- Li2PuO4 in Pnma: r²SCAN calculated Eg 0.53 eV
- Sr4Au6AlGa in Fmm2: PET-OMAD-S (machine-learned potential) Γ-point frequency of the computational cell's topmost phonon branch 302.4 cm⁻¹
- Ru2AlGa in P4/mmm: RPA@r2SCAN mixing energy relative to RuAl and RuGa in the Pm-3m structure 12.59 meV/atom
- TiCrGeC in P-3m1: r²SCAN reflectivity (450 nm) 51 %, reflectivity (550 nm) 49 %, reflectivity (633 nm) 50 %, reflectivity (650 nm) 51 %
- Mn2Pd5Cu in I4/mmm: r²SCAN theoretical density 10.15 g/cc, decomposition energy ΔEd (compound minus competing phases) 21 meV/atom, atomisation energy per atom 4.21 eV per atom, N(EF) 0.53 per eV per atom
- NiCu4Al2 in R-3m: EAM (force field) (remark: doubtful: it relaxed to a cell whose proportions differ from the given one's by over 8%) lowest zone-center optical phonon frequency (negative if imaginary) 35.66 cm⁻¹
- Ca3PtP2 in Pnma: r²SCAN cohesive energy per atom with spin-orbit coupling (SOC) 4.24 eV per atom
- Na6Mg(SO4)4 in P21/c: r²SCAN formation energy relative to the convex hull 0.0 meV/atom, atomisation energy per atom 4.44 eV per atom, theoretical density 2.73 g/cc [expt.: density 2.694 g/cm³ (vanthoffite)]
- Mg4Mo3WN8 in Imm2, -3% biaxial strain in the (001) plane: GGA-PBEsol reciprocal of the direction-averaged inverse hole effective mass 0.351 mₑ, strain-induced change in total energy 34.77 meV/atom, ⟨σ∥⟩ (tension positive) -20.14 GPa
- Ga3AlO6 in R-3: r²SCAN high-frequency relative permittivity 3.75, min ω_opt(Γ) 144 cm⁻¹, highest optical phonon frequency for q → 0 including the nonanalytic term 759 cm⁻¹, average frequency ω_avg of the polar lattice vibrations 331 cm⁻¹
- Sn2BiSb in R-3m: HSE calculated electronic band gap Eg with SOC included 0.00 eV
- Si7C in P-43m: HSE calculated Eg 0.20 eV